First-principles data

Q: What does r2SCAN+rVV10 shifted to the HSE06 gap give for Li2PbI4 (C2/m)?
A: The refractive index at 589 nm for light polarized along c is 2.30, the refractive index at 589 nm for light polarized along b is 2.40 and the refractive index n at 589 nm for polarisation normal to (100) is 2.42.

Q: What does r2SCAN shifted to the HSE06 gap give for monoclinic Na2HfSe3 (No. 12)?
A: The refractive index along c* at a wavelength of 589 nm is 2.60, the refractive index at 589 nm for light polarized along b is 2.82 and the a-axis refractive index at 589 nm is 2.86.

Q: What does r2SCAN shifted to the HSE06 gap give for monoclinic Ca2MoO5 (No. 5)?
A: The refractive index at 589 nm for light polarized along b is 1.92, the refractive index nearly perpendicular to (100) at a wavelength of 589 nm is 2.03 and the refractive index (589 nm, 3° from c) is 2.09.

Q: What does r2SCAN shifted to the HSE06 gap + spin-orbit coupling give for monoclinic BaAgNpO5 (No. 15)?
A: The principal refractive index at 589 nm (15° from a) is 2.26, the refractive index (589 nm, 41° from c) is 2.40 and the refractive index at 589 nm for light polarized along b is 2.44.